| crystal | space group | method | remark | result |
|---|---|---|---|---|
| CuAl2-type Ta2Ni | I4/mcm | SOGGA | - | volume of the conventional unit cell 181.6 Å³; number of atoms in the cell 12 |
| RbNaTeCl6 | P312 | DFT-r2SCAN | - | volume of the unit cell 301.6 Å³; number of formula units Z 1 |
| CoMn | P3m1 | DFT-PBEsol | - | volume of the conventional unit cell (Z = 2) 40.76 Å³ |
| tetragonal Cs2CrSnCl6 | #139 | DFT-HSE06 | - | unit cell volume 618.2 Å³; number of atoms in the cell 20 |
| cubic NaBaMnRuO6 | #216 | DFT-r2SCAN | - | volume of the conventional unit cell 460.0 Å³; number of atoms in the cell 40 |
| Sr3CaN4H2 | P1 | PET-OMat-S (machine-learned potential) | - | volume of the conventional unit cell 174.1 Å³; number of formula units Z 1 |
| triclinic C4H14MoN2S4 | #2 | r2SCAN+rVV10 | - | volume of the conventional unit cell 581.0 Å³; number of atoms in the cell 50 |
| orthorhombic ZrIrPtNi | #47 | MACE-MPA-0 (machine-learned potential) | - | conventional cell volume (4 atoms) 61.45 Å³ |
| Zr2MnZn | P4/mmm | SevenNet-l3i5 (machine-learned potential) | - | unit cell volume (Z = 1) 71.52 Å³ |
| hexagonal BaNiO3 | #186 | PET-MAD-S 1.6 (machine-learned potential) | doubtful | conventional cell volume 132.3 Å³; number of atoms in the cell 10 |
| orthorhombic CsOH | #36 | r2SCAN+rVV10 | - | unit cell volume (Z = 4) 213.8 Å³ |
| monoclinic InBr3 | #12 | r2SCAN+D3(BJ) | - | volume of the unit cell (16 atoms) 500.7 Å³ |
| scheelite-type ZrGeO4 | - | DFT-PBEsol | - | unit cell volume 249.7 Å³; number of formula units Z 4 |
| monoclinic Bi3SbS6 | #11 | r2SCAN+rVV10 | - | conventional cell volume (Z = 2) 519.0 Å³; volume per atom 25.95 Å³ |
| orthorhombic Sr3Mg4Au4 | #71 | DFT-r2SCAN | - | unit cell volume 550.4 Å³; number of formula units Z 2; volume per atom 25.02 Å³ |
| polar orthorhombic ZrO2 | - | rigid-ion Morse (force field) | - | unit cell volume (12 atoms) 137.0 Å³ |
| cubic LiTiPtAl | #216 | DFT (LDA) | - | unit-cell volume 219.7 Å³; number of formula units Z 4 |
| rhombohedral KNaTa2O6 | #146 | DFT-r2SCAN | - | conventional cell volume (hexagonal axes) 420.6 Å³; number of formula units Z 3 |
| rhombohedral Ca2YNbO6 | #146 | r2SCANh | - | volume of the unit cell (hexagonal axes) 408.0 Å³; number of atoms in the cell 30 |
| rutile WO2 | P42/mnm | DFT-PBEsol | - | volume of the unit cell 65.92 Å³; number of formula units Z 2 |
| monoclinic BaPtZnIn | #8 | DFT-PBEsol | - | unit-cell volume (8 atoms) 206.1 Å³ |
| monoclinic Li4(O2)9 | #14 | DFT-r2SCAN | - | volume of the conventional unit cell 622.2 Å³; number of atoms in the cell 44 |
| YPt8As2 | C2/m | DFT-r2SCAN | - | volume of the conventional unit cell 376.4 Å³; number of atoms in the cell 22; volume per atom 17.11 Å³ |
| trigonal In2GaAlP4 | #156 | DFT-PBEsol | - | unit cell volume 182.1 Å³; number of formula units Z 1 |
| orthorhombic MnFe3N4 | #42 | DFT-PBEsol | - | cell volume 292.9 Å³; number of formula units Z 4; volume per atom 9.154 Å³ |
| Heusler ZrNi2In | Fm-3m | DFT-PBEsol | - | unit cell volume (Z = 4) 242.0 Å³; volume per atom 15.12 Å³ |
| hexagonal TiPtSi | #186 | DFT-r2SCAN | - | unit cell volume 92.24 Å³; number of formula units Z 2; volume per atom 15.37 Å³ |
| RbNaZrF6 | C2/m | r2SCAN0 | - | unit cell volume (36 atoms) 496.8 Å³ |
| cubic Co3Ni | #225 | DFT-r2SCAN | - | volume of the conventional unit cell (Z = 4) 174.1 Å³ |
| OsAsSb | Pmn21 | DFT-PBEsol | - | conventional cell volume 114.1 Å³; number of formula units Z 2 |
| monoclinic Hf2TiCrN4 | #10 | MACE-MPA-0 (machine-learned potential) | - | unit cell volume (Z = 1) 83.34 Å³ |
| tetragonal Nb3WMo4 | #123 | r2SCAN+SOC | - | unit cell volume 131.6 Å³; number of formula units Z 1 |